| Formula | Space group | Theory | Result |
|---|---|---|---|
| Y2NiCoO6 | P21/c | r2SCAN+U | effective mass of electrons along the crystallographic b axis 1.7 mₑ; me* (4° from c*) 1.8 mₑ; me* (4° from [100]) 3.1 mₑ |
| MgFe2(PO4)2 | C2/c | r2SCAN+U | effective mass of electrons along the crystallographic b axis 4.2 mₑ; me* (2° from [100]) 11 mₑ; me* (2° from c*) 29 mₑ |
| Cm2SiO4(CO3) | P-1 | DFT-r2SCAN | electron effective mass m* along a direction tilted 16° from the reciprocal axis a* 43 mₑ |
| MgZnSe2 | P3m1 | DFT-r2SCAN | ab-plane effective electron mass 0.14 mₑ; electron effective mass along [001] 0.16 mₑ |
| tetragonal perovskite CsPbIBr2 | #127 | r2SCAN+rVV10 | ab-plane effective electron mass 1.3 mₑ; electron effective mass along [001] 0.078 mₑ |
| Ba8Bi4Zr3O24 | #139 | DFT-r2SCAN | ab-plane effective electron mass 0.45 mₑ; electron effective mass along [001] 1.1 mₑ |
| CdMnIn4Se8 | #81 | r2SCAN+rVV10 | ab-plane effective electron mass 0.17 mₑ; electron effective mass along [001] 0.20 mₑ |
| Ba4FeRuO8 | Cmmm | r2SCAN+U | electron effective mass along [001] 1.1 mₑ |
| NaSbSeS | R3m | DFT-r2SCAN | ab-plane effective electron mass 0.17 mₑ; electron effective mass along [001] 1.7 mₑ |
| Mg2WMoO6 | P21/c | r2SCAN+U | effective mass of electrons along the crystallographic b axis 1.2 mₑ; electron effective mass me* at 14° to [10−1] 1.4 mₑ; electron effective mass me* at 22° to [101] 3.4 mₑ |
| CsRbNaAs | #186 | r2SCAN+rVV10 | ab-plane effective electron mass 0.16 mₑ; electron effective mass along [001] 0.22 mₑ |
| RaAg2O4 | I41/a | DFT-r2SCAN | ab-plane effective electron mass 30 mₑ; electron effective mass along [001] 7.6 mₑ |
| C12H10Br2CdN4S4 | #18 | r2SCAN+rVV10 | electron effective mass along [001] 2.8 mₑ; effective mass of electrons along the crystallographic b axis 4.4 mₑ; electron m* (∥ a) 7.9 mₑ |
| Ge2P2Se6 | #7 | r2SCAN+rVV10 | electron effective mass m* along a direction tilted 15° from the reciprocal axis a* 0.44 mₑ; effective mass of electrons along the crystallographic b axis 0.57 mₑ; electron effective mass in a direction tilted 15 degrees from the c axis 1.7 mₑ |
| Na3MoO3N | #31 | DFT-r2SCAN | effective mass of electrons along the crystallographic b axis 2.4 mₑ; electron m* (∥ a) 2.5 mₑ; electron effective mass along [001] 2.5 mₑ |
| Na2NpGeO6 | #84 | DFT-r2SCAN | ab-plane effective electron mass 8.0 mₑ; electron effective mass along [001] 4.5 mₑ |